{"formula": "VSeBr", "sg": "P21/m", "case": "at 2 GPa", "xc": "HSE06+D3", "first-shell Se bond distance (max.) [Å]": 2.487, "(V − V0)/V0 [%]": -7.191}
{"formula": "Mg3TeSe2", "sg": "Immm", "case": "(010)-plane biaxial strain: +2%", "xc": "hybrid DFT (HSE06)", "first-shell Se bond distance (max.) [Å]": 2.865, "ε⊥ (normal to the (010) plane) [%]": -1.154}